crystal, symmetry, case, functional, remark, result
hexagonal Ge3Nd2Zn6, "P-62m, no. 189", -, r²SCAN with spin–orbit coupling, "The undoped crystal's own electrons and holes change the coefficient by 10 μV/K or more up to 10²⁰ per cm³ at 300 K, up to 10²¹ at 600 K and up to 10²¹ at 900 K, and the second set's often at heavier doping and lower temperature too. Those values, of which some even have their sign reversed, hang on the overlap, and on giving electrons and holes the same relaxation time. r2SCAN can close a real gap", "thermopower S (undoped, T = 300 K) -17 uV/K; thermopower S (undoped, T = 600 K) -16 uV/K; thermopower S (undoped, T = 900 K) -9 uV/K"
moissanite-6H (CSi), -, "aluminum incorporated on the silicon sublattice, 2a site at (0, 0, 0)", DD-RSH-CAM, further charges may be stable, emission FWHM at 300 K for electron capture in charge state 0 0.42 eV
NbO(110) [Pm-3m]/Lu2O3(110) [Ia-3] interface, -, -, r²SCAN+rVV10, this method failed a lab check: work of separation, ideal work of separation (W_sep) 1.49 J m⁻²
monoclinic In2S7Sn3, "P2_1/m, no. 11", -, r²SCAN with spin–orbit coupling, "The undoped crystal's own electrons and holes change the coefficient by 10 μV/K or more up to 10¹⁸ per cm³ at 600 K and up to 10¹⁹ at 900 K, and the second set's often at heavier doping and lower temperature too. Those values hang on the gap, and on giving electrons and holes the same relaxation time. r2SCAN usually makes a gap too narrow. HSE06 gives these bands a gap of 1.02 eV", intrinsic carrier concentration at 600 K 1.7e+17 per cm³; intrinsic carrier concentration at 900 K 3.2e+18 per cm³
tetragonal Pt4TaZn3, "P4/mmm, no. 123", -, r²SCAN, -, avg. Bader charge (Ta) 1.30 e; avg. Bader charge (Pt) -0.80 e; avg. Bader charge (Zn) 0.64 e
Ta4Mo3, I4mm, -, r²SCAN, -, density ρ 14.17 g/cc; mean distance to the closest neighbouring atom 2.776 angstrom; length of lattice vector a 3.217 angstrom; cell length c 22.91 angstrom; minimum nearest-neighbour distance for Mo 2.732 angstrom
Ta2V3Ge, R-3m, -, MACE-MPA-0 (machine-learned potential), -, ΔE_f -0.25 eV atom⁻¹
MgCN2, P63/mmc, "Al on Mg's site, in the growth that favours it most", r²SCAN with HSE06 band edges, further charges may be stable, formation energy E_f of the defect with charge +1 for a Fermi level at the top of the valence band -0.35 eV; formation energy E_f of the defect with charge 0 for a Fermi level at the top of the valence band 3.09 eV; formation energy E_f of the defect with charge -1 for a Fermi level at the top of the valence band 7.02 eV
C8H6Br2I3S6, Cmcm, -, r²SCAN+rVV10, -, 2p orbital population per C atom (occupied states) 3.0; 1s orbital population per H atom (occupied states) 0.6; normalized first moment of the occupied H 1s projected density of states about E_F -6.69 eV; 3p orbital population per S atom (occupied states) 3.8; normalized first moment of the occupied S 3p projected density of states about E_F -5.31 eV; 5p orbital population per I atom (occupied states) 5.2
monoclinic CaO3Se, "P2_1/c, no. 14", -, r²SCAN+rVV10, -, hole eff. mass (15° from bc-plane normal) 1.4 m_0; hole effective mass m_h* at 15° from [001] 2.6 m_0; m_h* (∥ b) 3.2 m_0
tetragonal AuPd3Si4Y2, "P-4m2, no. 115", -, r²SCAN, -, N(E_F) 0.36 per eV per atom
Cs2Hg3Se4, Ibam, -, r²SCAN+rVV10, -, bulk modulus 25 GPa
orthorhombic BaClCuO2, "Cmcm, no. 63", -, r²SCAN, -, computed E_g 1.23 eV
Pb2NpO5, Immm, -, r²SCAN, -, E_hull 2 meV/atom; crystal binding energy relative to isolated atoms 5.22 eV atom⁻¹; density ρ 9.27 g/cc; E_form (SOC) -2.145 eV atom⁻¹
YCrB4-type AlB4Tm, -, "neutral vacancy on the thulium sublattice, Tm-rich", r²SCAN, -, E_form 4.02 eV
orthorhombic AsCdP, "I2_12_12_1, no. 24", -, r²SCAN, -, ΔE_f -0.15 eV atom⁻¹
Cu2NiAl, P4/mmm, -, r²SCAN, -, plasma energy ħω_p 6.51 eV; rms Fermi velocity ⟨v_F²⟩^(1/2) 6.13 ×10⁵ m/s; ρ_0λ product 7.88 ×10⁻¹⁶ Ω m²; smallest intraband plasma frequency 5.44 eV; max. plasma freq. 6.98 eV; figure of merit ρλ along the optimal transport axis 7.52 ×10⁻¹⁶ Ω m²
orthorhombic CsMnSe3Sm, "Cmcm, no. 63", -, HSE, 4f levels left out, computed E_g (direct) 2.92 eV
orthorhombic NaNp2O8Sc, "Cmmm, no. 65", -, r²SCAN+U, -, E_hull 45 meV/atom; density ρ 6.96 g/cc
monoclinic Pu2Rb2Te6Zr, "C2/m, no. 12", -, r²SCAN+rVV10 shifted to the HSE06 gap, -, n(0) 2.64; high-frequency dielectric constant 6.95; index of refraction n for 589 nm light 3.35; long-wavelength birefringence 0.435; double refraction for 589 nm light 1.153; direct optical absorption onset E_onset at 1 μm⁻¹ 1.78 eV
orthorhombic Pa2Se7Y2, "Imm2, no. 44", -, r²SCAN, -, average electron effective mass 2.30 m_0
KCrGeSe3, P21/m, -, r²SCAN+rVV10, -, E_hull 16 meV/atom; crystal binding energy relative to isolated atoms 3.66 eV atom⁻¹; density ρ 4.44 g/cc
orthorhombic CaCuS2ScSe, "Cmcm, no. 63", electrons, r²SCAN with spin–orbit coupling, "The undoped crystal's own electrons and holes change the coefficient by 10 μV/K or more up to 10¹⁸ per cm³ at 900 K, and the second set's often at heavier doping and lower temperature too. Those values hang on the gap, and on giving electrons and holes the same relaxation time. r2SCAN usually makes a gap too narrow. HSE06 gives these bands a gap of 1.64 eV", highest power factor normalised by the relaxation time at 300 K 6.3 ×10¹⁰ W/(m K² s); highest power factor normalised by the relaxation time at 600 K 19 ×10¹⁰ W/(m K² s); highest power factor normalised by the relaxation time at 900 K 32 ×10¹⁰ W/(m K² s)
orthorhombic MgS6Zn5, "C222, no. 21", -, r²SCANh, -, computed E_g 3.59 eV
rhombohedral InNi2O6Sn, "R3, no. 146", -, r²SCAN+U, -, avg. Bader charge (Ni) 1.39 e; avg. Bader charge (In) 1.98 e; avg. Bader charge (Sn) 2.53 e; avg. Bader charge (O) -1.22 e
Fe(100) [Im-3m]/Ag2ZnSnS4(001) [I-42m] interface, -, -, r²SCAN+rVV10, this method failed a lab check: work of separation, ideal work of separation (W_sep) 2.16 J m⁻²
orthorhombic CdIn2La3Mg3Sc3, "Imm2, no. 44", -, HSE, -, ΔE_f -0.32 eV atom⁻¹
trigonal Ge2Nb3SiTi3, "P31m, no. 157", "neutral niobium on the titanium site, 27-atom supercell", HSE, -, "near-Fermi-level density of states (DOS, window half-width ≈ 0.4 eV) 0.613 states/eV per atom"
LaAl0.25In0.75O3/YInO3 heterojunction on a (001) Ba0.5Sr0.5TiO3 substrate, -, -, a dielectric-dependent hybrid with spin–orbit coupling, this method failed a lab check: barrier for electrons, E_c(second layer) - E_c(first layer) -0.628 eV
orthorhombic GaIn3O6, "Cmc2_1, no. 36", -, r²SCAN, without LO-TO splitting, highest Γ-point phonon frequency 691 cm-1
trigonal AlAsO6Sn, "P-31c, no. 163", -, r²SCAN, -, E_hull 11 meV/atom; crystal binding energy relative to isolated atoms 5.04 eV atom⁻¹; density ρ 5.94 g/cc; E_form (SOC) -2.059 eV atom⁻¹
monoclinic SbSc6Se5, "C2/m, no. 12", -, r²SCAN, -, (ρλ)_max (worst transport axis) 18.6 ×10⁻¹⁶ Ω m²